Computed values

Formula, Space group, Functional, Remark, Result
trigonal Nd2S2Te, "P-3m1, No. 164", r2SCAN meta-GGA, doubtful: the cell isn't fully relaxed, unit-cell volume 143.0 Å³; number of atoms in the cell 5
orthorhombic Cu2OF2, "Fddd, No. 70", r2SCAN meta-GGA, -, unit-cell volume (40 atoms) 583.2 Å³
monoclinic PdPtTe4, "P2/m, No. 10", r2SCAN+rVV10, -, unit-cell volume 148.1 Å³; number of formula units Z 1
full-Heusler Ni2MnSn, -, MACE-MPA-0 (machine-learned potential), -, unit-cell volume 223.3 Å³; number of formula units Z 4
monoclinic CaN6, "P21/m, No. 11", r2SCAN+SOC, -, unit-cell volume 183.2 Å³; number of formula units Z 2; volume per atom 13.09 Å³
monoclinic HfSn2N4, "Pm, No. 6", DFT (PBE), -, unit-cell volume (14 atoms) 233.3 Å³
WC-type tungsten mononitride, -, mBEEF, -, unit-cell volume (2 atoms) 20.00 Å³
tetragonal TiRhNi2, "I4/mmm, No. 139", MACE-MPA-0 (machine-learned potential), -, unit-cell volume (8 atoms) 102.8 Å³
KGaGeSeS3, P1, HISS, -, unit-cell volume (Z = 1) 187.4 Å³
cubic BaCaScTaO6, "F-43m, No. 216", DFT (PBEsol), -, unit-cell volume (Z = 4) 530.1 Å³; volume per atom 13.25 Å³
trigonal CaMg2P2, "P-3m1, No. 164", r2SCAN meta-GGA, -, unit-cell volume (Z = 1) 107.4 Å³
orthorhombic iron platinum (FePt), "Pmma, No. 51", HSE06 hybrid DFT, -, unit-cell volume (Z = 2) 57.31 Å³